First-principles data

r2SCAN+rVV10 predicts that amorphous ZrScHfOxNy (Zr:Sc:Hf = 67:21:12, O:N = 51:49) (remark: a learned potential made the glass) has a phonon heat capacity Cv(100 K) in the harmonic approximation of 0.160 J g⁻¹ K⁻¹, a phonon heat capacity Cv(150 K) in the harmonic approximation of 0.252 J g⁻¹ K⁻¹, a phonon heat capacity Cv(200 K) in the harmonic approximation of 0.324 J g⁻¹ K⁻¹, a phonon heat capacity Cv(250 K) in the harmonic approximation of 0.377 J g⁻¹ K⁻¹, a phonon heat capacity Cv(300 K) in the harmonic approximation of 0.415 J g⁻¹ K⁻¹ and a phonon heat capacity Cv(400 K) in the harmonic approximation of 0.463 J g⁻¹ K⁻¹. PBEsol gives ScZnAlO4 (space group R3m) (-3.6% uniaxial strain along [0001]) an E_strain of 10.00 meV atom⁻¹ and a uniaxial stress (tension positive) of -7.896 GPa. HSE06 predicts that a complex of substitutional germanium on the silicon site and hydrogen in an interstitial position in beta-Si3N4 (remark: some electrons of Ge_Si–H_i(-3) may be the host's own) has a pair binding energy (Ge_Si (q = -2) + H_i (q = -1) -> (Ge_Si-H_i) (q = -3), isolated defects minus complex) of -0.86 eV. HSE06 predicts that a complex of substitutional carbon on the nitrogen site and substitutional yttrium on the aluminum site in wurtzite AlN has a metastable (2+/3+) defect level above the top of the valence band of 0.71 eV, a metastable (2+/3+) defect level below the bottom of the conduction band of 4.89 eV, a metastable (+/2+) defect level above the top of the valence band of 0.62 eV, a metastable (+/2+) defect level below the bottom of the conduction band of 4.97 eV, a metastable (0/+) defect level above the top of the valence band of 0.55 eV and a metastable (0/+) defect level below the bottom of the conduction band of 5.05 eV. MACE-MPA-0 (machine-learned potential) gives TiPtRu2Si4 (space group Pm, monoclinic) a volume of 14.5 Å^3/atom. r2SCAN+U+rVV10 shifted to the HSE06 gap predicts that KCoMoCl6 (space group C2, monoclinic) has a direct absorption onset at α = 1 μm⁻¹ of 3.41 eV, a calculated offset of the absorption onset above the band gap of 0.12 eV, a direct absorption onset at α = 10 μm⁻¹ of 5.35 eV, a direct absorption coefficient at 589 nm of 0.00 per μm and a photovoltaic efficiency limit of a 0.5 μm film from direct optical transitions of 1.1 %. HSE06 predicts that the (010) surface of MnFeGe (space group Pmmn) (3.8 Å film) (remark: doubtful: it includes the strain energy of another functional's geometry) has a surface energy σ of 1.30 J/m². r2SCANh predicts that Sr6Nb2O11 (space group P1, triclinic) has a volume of 15.3 Å^3/atom. perturbation theory (r2SCAN) gives Ag2AlBTe4 (space group I-4, tetragonal) (temperature: 900, bands: hse06, carriers: electrons, doping: 19) a clamped-ion permittivity ε∞ used for AMSET transport calculations of 8.8. r2SCAN+rVV10 predicts that Rb2PtSb2 (space group Cmcm) has a volume of 34.9 Å^3/atom. r²SCAN predicts that Y3Sc4S8 (space group C2/m, monoclinic) (remark: metallic, and in good metals electrons carry most of the heat) has a Pugh's ductility index (B/G) of 1.56, a longitudinal sound velocity of 6.57 km/s, a transverse elastic wave velocity vt of 3.87 km/s, an average sound velocity of 4.29 km/s, a Debye temperature (ΘD) of 466 K and a theoretical minimum κL of 1.1 W/(m K). r²SCAN gives RbK2VO4 (space group I-42m, tetragonal) an electron band mass of 2.80 m_0. r²SCAN gives PbSiF6 (space group R-3m, rhombohedral) a stiffness matrix element C11 of 105 GPa, a stiffness matrix element C12 of 57.8 GPa, a stiffness matrix element C13 of 46.6 GPa, a stiffness matrix element C33 of 156 GPa, a stiffness matrix element C44 of 24.0 GPa and a stiffness matrix element C14 of 5.7 GPa. optB88-vdW gives a (100)-oriented Pd8As2P surface (space group C2/m, monoclinic) (13.5 Å film) (remark: doubtful: it includes the strain energy of another functional's geometry) a surface energy σ of 1.17 J/m². r2SCAN+rVV10 with HSE06 band edges gives I on Te's site in SrCa2Te3 (space group Immm) (site 4j at 0.5 0 0.17, in the growth that favours it most) (remark: further charges may be stable) a defect formation energy at the valence band maximum (q = +1) of -2.19 eV and a defect formation energy at the valence band maximum (q = 0) of 0.10 eV. PBEsol+D3(BJ) predicts that Na2ZnGeTe4 (space group I-4, tetragonal) has an electron band mass of 1.17 m_0.